Computed values

compound; symmetry; functional; result
GdBi3Cr4O12; Pm; r2SCAN+U; magnetic moment at the Gd site 6.86 Bohr magnetons
NiPd2Pt2; R-3m; r²SCAN; "magnetic moment at the Ni site 1.16 Bohr magnetons; magnetic moment at the Pd site 0.35 Bohr magnetons; magnetic moment at the Pt site 0.30 Bohr magnetons"